Calculated properties

Q: What does GGA-PBE give for hexagonal HfPt2 (space group #194)?
A: The magnetic moment per formula unit is 0.00 μB.

Q: What does r2SCAN meta-GGA give for hexagonal LuCoGe (space group #189) (remark: the magnetic order is undecided)?
A: The magnetic moment per formula unit is 0.00 μB.